Simulation summary

formula; symmetry; functional; remark; magnetic moment [μB per formula unit]
tin tungstate; Cmmm; r2SCAN+U; -; 0.00
Ca2HfRuO6; P4/mmm; HSEsol; "doubtful; another spin order may be lower"; 2.12
PaThO4; R-3m; r2SCAN; -; 1.00
Sn3RhSr3; C2/m; r2SCAN+rVV10; -; 0.00
Rb3OBr; Pm-3m; r2SCAN+rVV10; -; 0.00
1T-vanadium diselenide; -; LDA; -; 0.00
LuGeCl7; P-3; HSEsol; -; 0.00
Al2Fe7; P-3m1; HSE06; -; 19.19
ErCoIn5; P4/mmm; r2SCAN; 4f moments left out; 0.00
Na15Pb4; I-43d; r2SCAN; the magnetic order is undecided; 0.71
AgGePH3I3; Cc; HSE06; -; 0.00
ZnAgLaAsP; P3m1; r2SCAN; -; 0.00
Pd12FeTi3; P-6m2; r2SCAN; -; 0.00
IrTi6Ge; F4_132; r2SCAN; -; 0.00
MoO2Cl2; Pna21; r2SCAN; -; 0.00
Os8Zr4Si3B; Pm-3m; r2SCAN; -; 0.00